Computed values

Formula	Space group	Theory	Remark	Result
BeLa2Sb2Te	P-6m2	r2SCAN+rVV10	-	volume of the unit cell 230.1 Å³; number of atoms in the cell 6
Ru2CuAl	P4mm	r2SCAN+rVV10	-	unit cell volume 51.66 Å³; number of atoms in the cell 4; volume per atom 12.92 Å³
LaPtAs	I41md	GGA-PBEsol	-	cell volume (12 atoms) 265.0 Å³; volume per atom 22.08 Å³
ZrMoGa3	Cm	r²SCAN	-	unit cell volume (Z = 32) 2696 Å³
Sb2STe2	Cm	SevenNet-0+D3(BJ) (machine-learned potential)	-	conventional cell volume (20 atoms) 574.3 Å³
MgYPt2	P4/mmm	HSE	-	volume of the conventional unit cell 74.03 Å³; number of formula units Z 1; volume per atom 18.51 Å³
Zn2Sn2P3Sb	C2	SG4	-	conventional cell volume 384.9 Å³; number of formula units Z 2; volume per atom 24.06 Å³
TaPtAl2	I4/mmm	GGA-PBE	-	volume of the unit cell (Z = 2) 127.5 Å³
W2Co3PtNi2	Pmm2	r²SCAN	-	cell volume V 96.94 Å³; number of formula units Z 1; volume per atom 12.12 Å³
TiSn2	I4/mcm	r2SCAN+D3(BJ)+SOC	-	volume of the conventional unit cell (Z = 4) 266.3 Å³
ordered Hf0.5Zr0.5N	P63/mmc	r²SCAN	-	cell volume (8 atoms) 94.67 Å³
MgWRh2	Cmmm	SOGGA	-	unit cell volume (Z = 2) 116.4 Å³
Rb3BrI2	P-3m1	HSE12	-	cell volume 289.4 Å³; number of formula units Z 1
CuBeGaTe3	C2221	HSE	-	cell volume V (24 atoms) 618.5 Å³
indium monobismuthide	I4/m	MACE-MPA-0 (machine-learned potential)	-	unit cell volume 500.1 Å³; number of formula units Z 8
Y6C2Se2S	C2/m	r²SCAN	-	cell volume 486.0 Å³; number of formula units Z 2; volume per atom 22.09 Å³
Nb2N2SO	P-1	HSE	-	volume of the unit cell (Z = 2) 144.8 Å³; volume per atom 12.06 Å³
NaHgSb	P63mc	r2SCAN+rVV10	-	cell volume V 153.7 Å³; number of formula units Z 2
YZrCo3Al	R3m	GGA-PBEsol	-	unit cell volume (hexagonal axes, Z = 3) 263.3 Å³
Mg3ZnO4	Cmmm	GGA-PBEsol	-	volume of the conventional unit cell 151.1 Å³; number of formula units Z 2
GeSiO4	P21	MACE-MPA-0 (machine-learned potential)	-	cell volume 197.9 Å³; number of atoms in the cell 12
GeSi2P4	I-4	r²SCAN	-	volume of the unit cell 274.4 Å³; number of atoms in the cell 14; volume per atom 19.60 Å³
ordered Al0.25Ga0.75Te0.25Se0.25S0.5	P1	rev-vdW-DF2	doubtful: it relaxed to a cell whose proportions differ from the given one's by over 8%	cell volume V 198.2 Å³; number of atoms in the cell 8
RbTaP2O8	C2/m	PET-MAD-S 1.6 (machine-learned potential)	-	unit cell volume (Z = 2) 379.7 Å³; volume per atom 15.82 Å³
Ti6PtSb	Pm-3	r²SCAN	-	volume of the unit cell (Z = 1) 133.4 Å³
Rh5Sn	Cmmm	r²SCAN	-	conventional cell volume (12 atoms) 175.6 Å³
Sn5C	P-6m2	PET-OMAD-S (machine-learned potential)	-	unit cell volume (Z = 2) 332.6 Å³
Tl2MoCl6	Fm-3m	r²SCAN	-	unit cell volume 957.0 Å³; number of formula units Z 4
Os4Sb4Te3S	P1	HSE	-	cell volume V 253.5 Å³; number of formula units Z 1
chromous bromide	P-3m1	PBE+D3(BJ)	-	volume of the conventional unit cell (Z = 1) 74.10 Å³
WZ aluminium arsenide	-	r2SCAN+rVV10	-	volume of the unit cell 90.92 Å³; number of formula units Z 2; volume per atom 22.73 Å³
SrPdSn4	Cmcm	GGA-PBEsol	-	conventional cell volume 603.7 Å³; number of formula units Z 4